| Compound | Space group | System | Theory | Result | experiment |
|---|---|---|---|---|---|
| O4 Ta1 V1 | Cmc21, orthorhombic | - | PET-OMat-S (machine-learned potential) | min. optical phonon freq. at Γ (imag. as negative) -68.45 cm⁻¹ | - |
| Cu1 Mo2 Rh1 | P4mm, tetragonal | - | PET-OMat-S (machine-learned potential) | min. optical phonon freq. at Γ (imag. as negative) -67.23 cm⁻¹ | - |
| Al2NP | R3m | - | PBE+D3(BJ) | min. optical phonon freq. at Γ (imag. as negative) 149.8 cm⁻¹ | - |
| Al1 Ga1 N4 Sc2 | R3m, rhombohedral | - | GGA-PBEsol | min. optical phonon freq. at Γ (imag. as negative) 116.8 cm⁻¹; orientationally averaged electronic relative permittivity εr,∞ 9.198; orientationally averaged refractive index in the long-wavelength limit 3.033 | - |
| Ru5Pt | R32 | - | GGA-PBEsol | min. optical phonon freq. at Γ (imag. as negative) 140.1 cm⁻¹; phonon-induced electrical resistivity parallel to the basal plane at 300 K 14.24 micro-ohm cm; phonon-limited resistivity along the c axis at 300 K 10.50 micro-ohm cm; electron-phonon coupling strength λ 0.408; mean free path of electrons at 300 K 6.968 nm | - |
| rutile-type rhodium dioxide | - | - | MACE-MPA-0 (machine-learned potential) | min. optical phonon freq. at Γ (imag. as negative) 102.9 cm⁻¹ | - |
| alpha-calcium fluoride | - | - | DFT-LDA | min. optical phonon freq. at Γ (imag. as negative) 281.0 cm⁻¹ | - |
| silica | P6322, hexagonal | at p = 4 GPa | non-SCC DFTB (tight binding) | min. optical phonon freq. at Γ (imag. as negative) -42.46 cm⁻¹ | - |
| In2 Zn1 | Fm-3m, cubic | - | GGA-PBE | min. optical phonon freq. at Γ (imag. as negative) 101.5 cm⁻¹ | - |
| As1 P1 Ta1 | C2/m, monoclinic | - | PET-OMat-S (machine-learned potential) | min. optical phonon freq. at Γ (imag. as negative) 116.5 cm⁻¹ | - |
| β-tin | - | - | GGA-PBEsol | min. optical phonon freq. at Γ (imag. as negative) 44.30 cm⁻¹; phonon-induced electrical resistivity parallel to the basal plane at 300 K 8.638 micro-ohm cm; phonon-limited resistivity along the c axis at 300 K 14.05 micro-ohm cm; electron-phonon coupling strength λ 0.786; mean free path of electrons at 300 K 9.091 nm | resistivity = 9.9 μΩ cm (β, single crystal, in the basal plane, 298 K), resistivity = 13.1 μΩ cm (single crystal, along c, at normal temperature), electron–phonon coupling constant = 0.6 (by McMillan's formula) |
| Ge1 Si1 | R-3m, rhombohedral | - | MACE-MPA-0 (machine-learned potential) | min. optical phonon freq. at Γ (imag. as negative) 99.66 cm⁻¹ | - |
| Ga1 N3 Sc1 Y1 | P3m1, trigonal | - | PET-MAD-S 1.6 (machine-learned potential) | min. optical phonon freq. at Γ (imag. as negative) 90.23 cm⁻¹ | - |
| Ti2Mo2CN | I-4m2 | - | r²SCAN | min. optical phonon freq. at Γ (imag. as negative) 112.3 cm⁻¹ | - |
| Al2 As1 Bi1 | R3m, rhombohedral | with the lattice vectors of Al2AsSb | PET-OMAD-S (machine-learned potential) | min. optical phonon freq. at Γ (imag. as negative) 42.14 cm⁻¹ | - |
| Br3 Cs1 Hg1 | Pm-3m, cubic | - | GGA-PBEsol | min. optical phonon freq. at Γ (imag. as negative) 28.42 cm⁻¹ | - |